Calculated properties

CaTcO4 (space group I4_1/a, tetragonal) was studied in DFT-r2SCAN, where its magnetic moment per formula unit equals 0.00 μB. KCu2TaSe4 (space group Ama2) was studied in r²SCAN+rVV10, where its net magnetic moment equals 0.00 μB/formula unit.